Calculated properties

CaCuF5 (space group P2_1/c); r²SCAN; maximum integrated spin magnetization within an atomic sphere 1.19 Bohr magnetons; energy of the most stable non-altermagnetic spin configuration with respect to the most stable altermagnetic one -0.5 meV per magnetic atom
zirconium monosulfide (space group P4/nmm), Bi replacing Zr, 1 in every 16 substituted; r²SCAN; a 3.618 Å; c-axis lattice parameter 5.688 Å; mean dopant-site bond length (CN = 6) 2.918 Å; ΔV_atom/V_atom 3.476 %